Calculated properties

[DFT-r2SCAN] Mg1 O4 Sr3 (space group Amm2): total moment μ_tot = 0.00 μB per formula unit
[DFT-PBEsol] O4 Sr3 V1 (space group Pm-3m): net magnetic moment = 0.00 μB/formula unit
[r2SCAN+rVV10] Ba2 Hf1 S6 Sn1 (space group P21/c): magnetic moment = 0.00 μB per formula unit
[DFT-r2SCAN] YAl2 (space group Fd-3m): total magnetic moment per formula unit = 0.00 μB
[DFT-HSE06] Mo1 O2 Sn1 (space group C2/m): total spin moment = 0.00 μB/formula unit
[B3LYP] YPt7O15F (space group R3): total magnetic moment = 0.00 μB per formula unit
[PBE+U] Ba3Cr2MnO9 (space group C2) (remark: another spin order may be lower): total magnetic moment = 7.01 μB per formula unit
[r2SCAN+U] CoTa2O6 (cobalt tantalate) (space group C2/c) (remark: the magnetic order is undecided): total spin moment per formula unit = 3.00 μB
[r2SCANh] Ca7 Ge1 O48 Sr16 Ti1 W7 (space group P1): total spin moment per formula unit = 0.00 μB
[DFT-r2SCAN] Br3 Rb1 Zn1 (space group Pm-3m): net magnetic moment = 0.00 μB per formula unit
[DFT-r2SCAN] Mn1 Pt3 (space group I4/mmm): total moment μ_tot = 0.00 μB per formula unit
[DFT-PBE] Ca1 Ga2 Pt2 (space group I4/mmm): magnetic moment = 0.00 μB per formula unit
[DFT-r2SCAN] Fe3NiN (space group Pm-3m): magnetic moment = 8.87 μB/formula unit
[BEEF-vdW] Co3 Ge4 Ir1 La4 (space group I-42m) (remark: another spin order may be lower): magnetic moment = 1.55 μB/formula unit
[DFT-r2SCAN] CdFe2S4 (space group P-3m1): total magnetic moment per formula unit = 0.00 μB
[DFT-PBE] Al1 F6 Gd1 (space group Fm-3m): net magnetic moment = 7.00 μB/formula unit
[DFT-r2SCAN] Ni1 Pt5 (space group P4/mmm) (remark: doubtful): magnetic moment per formula unit = 3.14 μB
[r2SCAN+U] Fe1 K2 O5 V1 (space group P21): total spin moment per formula unit = 0.00 μB
[DFT-r2SCAN] Ba1 Ir1 O4 Pt1 S2 (space group C2) (remark: another spin order may be lower): total magnetic moment = 2.94 μB per formula unit
[HISS] Al2 Co3 Ru1 (space group Cm) (remark: doubtful: the cell isn't fully relaxed; another spin order may be lower): total moment μ_tot = 6.98 μB per formula unit
[BLYP] Co1 Cu1 Fe1 Pd1 (space group Pmmm) (remark: another spin order may be lower): net moment = 4.89 μB/formula unit
[DFT-r2SCAN] Cr1 Ge3 Y1 (space group P63/mmc) (remark: other calculations of this phase find no net moment): total spin moment = 1.72 μB per formula unit
[r2SCAN+U] Ra3Bi2FeO9 (space group P-3m1): total magnetic moment = 0.00 μB/formula unit
[DFT-r2SCAN] Ca3Mg3Sb4 (space group R3m): total magnetic moment = 0.00 μB per formula unit
[DFT-PBEsol] Fe1 Zn5 Zr6 (space group Immm): net moment per formula unit = 0.17 μB
[DFT-r2SCAN] LaY3N4 (space group P4/nmm): magnetic moment = 0.00 μB/formula unit
[DFT-PBEsol] Co1 Mn2 Sc3 (space group P4/mmm) (remark: another spin order may be lower): magnetic moment = 4.16 μB per formula unit
[r2SCAN+rVV10] Fe5 K3 S9 (space group P-3m1): magnetic moment per formula unit = 0.00 μB
[DFT-r2SCAN] Mg8 N16 Sn7 Ti1 (space group Pmc21): net magnetic moment per f.u. = 0.00 μ_B
[r2SCANh] Na2CaMg3Al2S8 (space group P1): magnetic moment = 0.00 μB per formula unit
[r2SCAN+U] Ga1 In11 O48 W12 (space group Cmmm) (remark: the magnetic order is undecided): magnetic moment = 0.00 μB/formula unit
[TASK] Ga1 Rh2 V1 (space group I4/mmm): net moment per formula unit = 1.15 μB